CdCuAgSiTe4 [I-4, #82] by DFT-r2SCAN → Frohlich coupling (hole) 0.29, Frohlich coupling (electron) 0.14